Computed values

Task: estimate the r²SCAN result for AlZnRhZr (F-43m, #216).
Answer: imaginary part of the dielectric constant due to interband transitions at 3 eV 16 and imaginary part of the dielectric constant due to interband transitions at 5 eV 13

Task: estimate the GGA-PBEsol result for ScK₂CsP₂O₈ (P-3m1, #164) (uniaxially strained by -1.2% along [11-20]).
Answer: softest optical mode frequency at q = 0 (negative if unstable) 45.60 cm^-1, ε∞ (isotropic average) 3.064 and long-wavelength index of refraction (isotropic average) 1.750

Task: estimate the HSE06+SOC result for electrons in ordered Hf₀.₇₅Zr₀.₂₅O₂ (P-1, #2).
Answer: 900 K Seebeck coefficient when doped to 1e+18 carriers per cubic centimeter -730 uV/K, 900 K Seebeck coefficient when doped to 1e+19 carriers per cubic centimeter -532 uV/K, 900 K Seebeck coefficient when doped to 1e+20 carriers per cubic centimeter -335 uV/K and 900 K Seebeck coefficient when doped to 1e+21 carriers per cubic centimeter -154 uV/K

Q: What does r²SCAN give for Bi₄Pd₃ (C2/m, #12)?
A: The bulk modulus is 85 GPa.

Q: What does r²SCAN give for Hf₂ON₂ (P1, #1)?
A: The formation enthalpy is -2.5 eV per atom.

Task: estimate the r2SCAN+rVV10 result for hexagonal Pd₂Si(10-10) grown on cubic AlAs(110).
Answer: minimum distance across the interface d_min 2.39 Å

Task: estimate the HSE result for the germanium–magnesium complex (Ge(Al)–Mg(Al)) in AlN.
Answer: pair binding energy (Fermi energy at the valence band edge, isolated defects minus complex) 0.13 eV, pair binding energy (Fermi energy at mid-gap, isolated defects minus complex) 0.59 eV, pair binding energy (Fermi energy at the conduction band edge, isolated defects minus complex) -0.28 eV and pair binding energy (neutral pair from neutral constituents, isolated defects minus complex) 5.15 eV

Task: estimate the MEAM (force field) result for Co₃Fe₃Ni (Fmm2, #42).
Answer: average volume per atom 11 Å3/atom